- BaPtSn3 (space group I4mm): optPBE-vdW cell volume V (10 atoms) 281.3 Å³
- lithium gold iodide (LiAuI4) (space group #14): optB86b-vdW cell volume 415.6 Å³, number of formula units Z 2
- Sr2CaCl6 (space group Immm): r²SCAN+D3(BJ) volume of the conventional unit cell (Z = 2) 484.2 Å³, volume per atom 26.90 Å³
- Ga2Al2SbPAs2 (space group Ama2): PET-OMat-S (machine-learned potential) volume of the unit cell 781.2 Å³, number of formula units Z 4
- CaLuScTe2Se2 (space group #10): optB88-vdW volume of the conventional unit cell (Z = 1) 204.1 Å³
- Y6MoH6O6 (space group #148): r²SCAN+rVV10 unit-cell volume (hexagonal axes) 753.0 Å³, number of atoms in the cell 57
- N2S3O2 (space group C2/c): HSE06+D3(BJ) volume of the conventional unit cell (Z = 4) 484.2 Å³
- Sr2(CN2)F2 (space group P63/mmc): r²SCAN+rVV10 volume of the conventional unit cell 232.3 Å³, number of atoms in the cell 14
- C15 HfFe2 (space group Fd-3m): r2SCAN meta-GGA conventional cell volume 347.5 Å³, number of atoms in the cell 24
- Au2Al (space group Cmc21): DFT-LDA (remark: doubtful: it relaxed to a cell whose proportions differ from the given one's by over 8%) unit cell volume 197.9 Å³, number of formula units Z 4
- titanium zinc indium phosphide (Ti4ZnInP2) (space group #187): HSE06 hybrid DFT unit cell volume 137.1 Å³, number of atoms in the cell 8
- PbGeO4 (space group #30): DFT (PBEsol) volume of the unit cell 137.5 Å³, number of formula units Z 2, volume per atom 11.46 Å³
- ordered In0.25Al0.75As (space group #6): MACE-MPA-0 (machine-learned potential) cell volume (8 atoms) 198.7 Å³
- MgAu2SiTe4 (space group #121): r2SCAN meta-GGA unit cell volume 488.7 Å³, number of formula units Z 2
- Hf4TaAu5 (space group P4/n): DFT (PBE) cell volume (Z = 2) 385.0 Å³
- intermetallic NiCu6 (space group #12): MEAM (force field) unit cell volume 163.3 Å³, number of atoms in the cell 14, volume per atom 11.66 Å³
- Al2CO (space group P-4m2): SCAN+rVV10 unit cell volume (Z = 1) 43.93 Å³, volume per atom 10.98 Å³
- silver tin indium selenide (AgSnInSe3) (space group #63): r2SCAN meta-GGA cell volume V (Z = 4) 616.6 Å³
- niobium arsenide (space group #109): PET-OMat-S (machine-learned potential) unit-cell volume 143.0 Å³, number of atoms in the cell 8
- intermetallic Ag3Cu (space group #194): DFT (PBEsol) volume of the conventional unit cell 123.5 Å³, number of formula units Z 2
- intermetallic Pt10CdIn (space group #65): r2SCAN meta-GGA unit cell volume 381.4 Å³, number of atoms in the cell 24, volume per atom 15.89 Å³
- Zr2GeP3 (space group P-4m2): DFT (PBEsol) volume of the conventional unit cell (Z = 1) 100.9 Å³, volume per atom 16.82 Å³
- MgZn7S7Se (space group #156): PBEsol+D3(BJ) unit cell volume 310.5 Å³, number of formula units Z 1
- Fr2As3 (space group Fmmm): PET-MAD-S 1.6 (machine-learned potential) unit-cell volume 1725 Å³, number of formula units Z 8